Formula	Space group	Method	Remark	Result
Ni3RuSi4	#6	DFT (r2SCAN)	-	net moment 0.00 μB per atom
HfPtAu2	#59	DFT (r2SCAN)	-	interband ε2 (0.5 eV) 47; interband ε2 (0.75 eV) 28; interband ε2 (1 eV) 24; interband ε2 (1.25 eV) 19; interband ε2 (1.5 eV) 16; interband ε2 (2 eV) 14
FrRb2Br3	#164	r2SCAN + spin-orbit coupling	-	r2SCAN gap with the coupling 4.55 eV
Y8ZnIn3	P63mc	DFT (r2SCAN)	metallic, and in good metals electrons carry most of the heat	bulk over shear modulus 2.08; longitudinal sound speed 4.05 km/s; transverse sound speed 2.19 km/s; mean sound speed 2.45 km/s; Debye temperature 240 K; minimum lattice thermal conductivity 0.51 W/(m K)